Computed values

pyrite iron disulphide
functional: RPBE
elastic constant C33: 368 GPa
elastic constant C44: 106 GPa
elastic constant C66: 106 GPa
experiment: C44 109.4 GPa (pyrite, single crystal, 298 K)

InLaPtRh in P-3m1
functional: DFT-r2SCAN
width of hyperbolic range: 0.00 eV
mean interband ε2 from 800 to 2500 nm: 41

B2F2O3Sn in P31m, O antisite on the F site, in the growth that favours it most
functional: r2SCAN+rVV10 with HSE06 band edges
formation energy with Fermi level at valence band top (charge +1): 1.75 eV
formation energy with Fermi level at valence band top (charge 0): 2.10 eV
formation energy with Fermi level at valence band top (charge -1): 3.15 eV

HfNi2Sb2Sc in I-42d
functional: DFT-r2SCAN
permittivity at 633 nm (ε1): 16
permittivity at 633 nm (ε2): 10

Pb2Se5Zn3 in R3m, at 3 GPa
functional: DFT-HSE06
theoretical smallest direct gap: 1.541 eV

Ba4CaZn in P4/mmm
functional: DFT-r2SCAN
net moment: 0.00 μB per atom

TiC8 in P6/mmm, (0001) surface
functional: DFT-r2SCAN
surface energy: 0.74 J/m²

C5H3BrO2 in P2_1/c
functional: r2SCAN+rVV10 shifted to the HSE06 gap
refractive index at 589 nm (nearly perpendicular to the bc plane): 1.65
refractive index at 589 nm (along b): 1.93
refractive index at 589 nm (at 3° from c): 2.02

Al10Ge2O19 in Cmc2_1
functional: DFT-r2SCAN
elastic constant (C44): 72.0 GPa
elastic constant (C55): 95.6 GPa
elastic constant (C66): 67.7 GPa

ZnBe2SeS2 in Cmc21
functional: DFT-HSE06
theoretical least direct gap: 4.52 eV

AgBaZn2 in R-3m
functional: DFT (LDA)
density of states within about 0.2 eV of the Fermi level: 0.664 states/eV per atom
mean Fermi velocity: 5.226 10⁵ m/s

Cu2O (dicopper oxide) in Pn-3m, complex of a Zn-on-Cu substitution and a Mg-on-Cu substitution
functional: DFT-r2SCAN
remark: the host may rearrange around Mg_Cu–Zn_Cu(+1)
binding energy (positive if they attract) (Mg_Cu(+1) + Zn_Cu(0) → Mg_Cu–Zn_Cu(+1)): 0.63 eV